r²SCAN with HSE06 band edges predicts that terbium on the copper site in Cu3Tb3Sb4 [I-43d] (remark: further charges may be stable) has a unpaired electrons outside 4f shells (charge +2) of 0.00 and a unpaired electrons outside 4f shells (charge +1) of 1.

r²SCAN with HSE06 band edges gives a Tm dopant on an Ag site in Ag2MgSnS4 [I-4] (on the 2c site with fractional coordinates (0, 0.5, 0.25)) a unpaired electrons outside 4f shells (charge +2) of 0.00, a unpaired electrons outside 4f shells (charge +1) of 1 and a unpaired electrons outside 4f shells (charge 0) of 0.00.

r²SCAN with HSE06 band edges predicts that a Pr_{Mg} center in Mg₂GeSe₄ [Pnma] (site 4c at 0.23 0.25 0.5) has a unpaired electrons outside 4f shells (charge +1) of 0.00, a unpaired electrons outside 4f shells (charge 0) of 1 and a unpaired electrons outside 4f shells (charge -1) of 0.00.

r²SCAN with HSE06 band edges gives a Mg_{Pr} center in orthorhombic perovskite praseodymium indate a unpaired electrons outside 4f shells (charge +1) of 0.00, a unpaired electrons outside 4f shells (charge 0) of 1 and a unpaired electrons outside 4f shells (charge -1) of 0.00.

r²SCAN with HSE06 band edges gives Er vacancy in Er3CuSnS7 [P63] (remark: further charges may be stable) a unpaired electrons outside 4f shells (charge +1) of 0.00, a unpaired electrons outside 4f shells (charge -2) of 1 and a unpaired electrons outside 4f shells (charge -3) of 0.00.

r²SCAN with HSE06 band edges predicts that Er on Li's site in Li2Ti6O13 [C2/m] (remark: further charges may be stable) has a unpaired electrons outside 4f shells (charge +2) of 0.00 and a unpaired electrons outside 4f shells (charge +1) of 1.

r²SCAN+rVV10 with HSE06 band edges predicts that Tm on Ac's site in Cs2Ac2ZrSe6 [C2/m] has a unpaired electrons outside 4f shells (charge +2) of 0.00, a unpaired electrons outside 4f shells (charge +1) of 1 and a unpaired electrons outside 4f shells (charge 0) of 0.00.

r²SCAN with HSE06 band edges predicts that a Zr_{Dy} center in Li₃DySb₂ [P-3m1] has a unpaired electrons outside 4f shells (charge +1) of 0.00 and a unpaired electrons outside 4f shells (charge 0) of 1.

r²SCAN with HSE06 band edges gives a Tb_{Mg} center in Cs₄Mg₃H₁₀ [Cmce] (site 8f at 0 0.12 0.84) a unpaired electrons outside 4f shells (charge +1) of 0.00, a unpaired electrons outside 4f shells (charge 0) of 1 and a unpaired electrons outside 4f shells (charge -1) of 2.

r²SCAN with HSE06 band edges predicts that a Tmᵢ center in Tm₆UO₁₂ [R-3] (remark: further charges may be stable) has a unpaired electrons outside 4f shells (charge +3) of 0.00 and a unpaired electrons outside 4f shells (charge +2) of 1.

r²SCAN+rVV10 with HSE06 band edges predicts that Sm on Ge's site in beta-GeS2 (site 4e at 0.17 0.69 0.78) has a unpaired electrons outside 4f shells (charge +3) of 0.00, a unpaired electrons outside 4f shells (charge +1) of 0.00, a unpaired electrons outside 4f shells (charge 0) of 1 and a unpaired electrons outside 4f shells (charge -1) of 0.00.

r²SCAN+rVV10 with HSE06 band edges predicts that a Zr_{Pr} center in praseodymium oxide bromide [P4/nmm] has a unpaired electrons outside 4f shells (charge +1) of 0.00 and a unpaired electrons outside 4f shells (charge 0) of 1.

r²SCAN with HSE06 band edges predicts that an Er_{Si} center in beta-trisilicon tetranitride [P6₃/m] has a unpaired electrons outside 4f shells (charge 0) of 1 and a unpaired electrons outside 4f shells (charge -1) of 0.00.